Calculated properties

According to GLLB-SC, MgZn2S2Te in P3m1 has a hole mass (harmonic mean over directions) of 0.314 m_e.